{"formula": "SnMg3I6Cl2", "sg": "No. 164", "xc": "r²SCAN+rVV10 with independent particles and G0W0's gap", "electronic permittivity by independent particles": 4.27, "Abbe number": 19.5, "spread of the onset of absorption between polarisations [eV]": 0.10}
{"formula": "SnCa2Se4", "sg": "No. 65", "xc": "r²SCAN+rVV10 with independent particles and HSE06's gap", "electronic permittivity by independent particles": 6.28, "spread of the onset of absorption between polarisations [eV]": 0.20, "limiting solar efficiency of a film 500 nm thick [%]": 27.3, "absorption coefficient at 589 nm [per μm]": 4.16}
{"formula": "AlLiGe2As4", "sg": "No. 82", "xc": "r²SCAN+rVV10 with independent particles and HSE06's gap", "electronic permittivity by independent particles": 10.46, "spread of the onset of absorption between polarisations [eV]": 0.05, "absorption coefficient at 589 nm [per μm]": 6.19}